Simulation summary

Crystal, Space group, Theory, Disagreement between the RPA's formation energy and the functional's [eV per atom]
In5Ni, Pmma, derived from VASP (r²SCAN) and from the RPA on formation and cohesion (on r²SCAN's orbitals), 0.002